{"formula": "SmSF", "sg": "P4/nmm", "xc": "the free ion's multiplets", "theoretical free-ion effective moment per f ion at 300 K [Bohr magnetons]": 1.6}
{"formula": "EuOHBr₂", "sg": "P2₁/m, monoclinic", "xc": "the free ion's multiplets", "theoretical free-ion effective moment per f ion at 300 K [Bohr magnetons]": 3.1}
{"formula": "Ag₂Tm₅Na₃Te₁₀", "sg": "C2/m, monoclinic", "xc": "the free ion's multiplets", "theoretical free-ion effective moment per f ion at 300 K [Bohr magnetons]": 7.6}
{"formula": "Ga₂Cd₂Sm", "sg": "Imma, orthorhombic", "xc": "the free ion's multiplets", "theoretical free-ion effective moment per f ion at 300 K [Bohr magnetons]": 1.6}